MS-B86bl gives Sr2MgZn (R3m) a unit cell volume (hexagonal axes) of 481.0 Å³ and a number of formula units Z of 3. DFT (r2SCAN) gives Ni5GdSi3 (Pnma) a volume of the conventional unit cell of 464.0 Å³ and a number of atoms in the cell of 36.